Pb4NaRb3O6 (R3, No. 146) by r2SCAN → total magnetic moment 0.00 μB per formula unit
Ga10InN11 (Imm2, No. 44) by r2SCAN → total magnetic moment 0.00 μB per formula unit
NpBaCsO4 (I4mm, No. 107) by r2SCAN+U → total magnetic moment 2.00 μB per formula unit
NiMnInAl (P4/mmm, No. 123) by WC (remark: another spin order may be lower) → total magnetic moment 2.57 μB per formula unit